First-principles data

Q: What does PBEsol+SOC give for sodium substituting for silicon (Na_Si) in dizirconium silicide (space group I4/mcm) (25% Na)?
A: The N(E) within ~0.4 eV of EF is 0.790 states/eV per atom.

Task: estimate the DFT (r2SCAN) result for spinel Co₂CuSe₄ (space group Fd-3m).
Answer: n(Cu 3d) per atom summed over filled states 9.6, DOS-weighted average of E − EF over occupied Cu 3d states -2.71 eV, n(Co 3d) per atom summed over filled states 7.7, DOS-weighted average of E − EF over occupied Co 3d states -1.73 eV, n(Se 4p) per atom summed over filled states 4.5 and DOS-weighted average of E − EF over occupied Se 4p states -3.75 eV

Task: estimate the r2SCAN+rVV10 with HSE06 band edges result for aluminum substituting for magnesium (Al_Mg) in ordered Mg₀.₂₅Cd₀.₂₅Zn₀.₅Te (space group I-42m) (in the growth that favours it most).
Answer: defect formation energy at mid-gap 0.01 eV

Task: estimate the r2SCAN+rVV10 result for tetragonal MnIr(110)/fcc Cu(110).
Answer: work of separation 3.62 J/m^2, closest atomic contact across the interface 2.39 Å and contact potential difference Φ(film) − Φ(substrate) 0.338 eV